formula; space group; method; result
Ti4ZnN2; P63/mmc; DFT (r2SCAN); conventional cell volume (14 atoms) 178.4 Å³
Ag2 Mg3 Y2; C2/m; r2SCAN+D3(BJ)-ATM+SOC; "unit cell volume 321.3 Å³; number of formula units Z 2"
In1 Pt2 Ta2; I4/mmm; hybrid DFT (HSE06); "cell volume V 177.6 Å³; number of formula units Z 2; volume per atom 17.76 Å³"
Ag2 Hf1 Ir1 O5; P21; DFT (r2SCAN); "unit cell volume (72 atoms) 922.3 Å³; volume per atom 12.81 Å³"